Calculations on europium(III) fluoride (EuF₃) (#62) with PBEsol yield a calculated Eg of 0.00 eV.

Calculations on S₂Se₃SiY₆ (#12) with HSE06 yield a calculated Eg of 0.00 eV.